When the (111) facet of cubic Cs$_2$ZrI$_6$ (Fm$\bar{3}$m, #225) (film thickness 13.3 Å) is calculated with r2SCAN, the E$_{vac}$ − E$_{CBM}$ is 3.7 eV.